Computed values

r2SCAN run on tetragonal Cu5Ga2Zn (#123) finished: conventional cell volume = 99.60 Å³, number of atoms in the cell = 8
PBEsol run on rhombohedral ordered Mg0.75Hg0.25Se (#166) finished: unit cell volume (hexagonal axes) = 505.6 Å³, number of atoms in the cell = 24, volume per atom = 21.07 Å³
r2SCAN run on cubic Cs2F6InNa (#225) finished: volume of the unit cell (Z = 4) = 701.6 Å³, volume per atom = 17.54 Å³
r2SCAN+rVV10 run on monoclinic AuBa6I3Se2 (#12) finished: volume of the conventional unit cell = 960.0 Å³, number of atoms in the cell = 24
r2SCAN run on hexagonal CHfRuW (#187) finished: volume of the conventional unit cell (Z = 2) = 110.3 Å³, volume per atom = 13.78 Å³
PBEsol run on CdSnSiO5 (C2/c) finished: unit cell volume (32 atoms) = 391.6 Å³
RPBE run on rhombohedral CdGaOs2Zn4 (#166) finished: volume of the conventional unit cell (hexagonal axes) = 370.2 Å³, number of formula units Z = 3
SevenNet-0 (machine-learned potential) run on α-Fe finished: cell volume (2 atoms) = 23.04 Å³